Simulation summary

| Compound | Space group | Theory | r2SCAN mean-field band gap underlying one-shot GW [eV] |
|---|---|---|---|
| tetragonal Cd2OS | I-42d, #122 | derived from DFT (r2SCAN) | 0.65 |
| tetragonal FeNbO6Zr | P4_2nm, #102 | DFT (r2SCAN) | 1.86 |